LuCo₂As₂ (space group I4/mmm, No. 139) by DFT (PBEsol) → conventional cell volume (Z = 2) 149.2 Å³